We ran DFT (r2SCAN) on ZrBi₃CuNa₂S₈ (C2/m, no. 12) and found that its direction-averaged hole mass mh (harmonic mean) is 0.441 m_0.